crystal  symmetry  theory  calculated band gap [eV]
triclinic MnGa2Se3S  P1  hybrid DFT (HSE06)  2.83
triclinic La4AlGa3O12  P-1  B1WC  5.60
hexagonal Nb2BAs  P63/mmc  WC  0.00
hexagonal aluminum monosulfide (AlS)  P63/mmc  evGW0  2.93